compound	method	remark	out-of-plane electronic dielectric constant of the film
fcc Pt(111) covered by trigonal GeO2(10-10)	r2SCAN+rVV10	this method missed its lab check	2.99
P63/mmc BN(0001) on Fm-3m NbN(100)	r2SCAN+rVV10	this method missed its lab check	2.74